r2SCAN predicts that La₂PdSi [P2₁/m] has an interband ε2 (3 eV) of 9.9 and an interband ε2 (5 eV) of 6.8.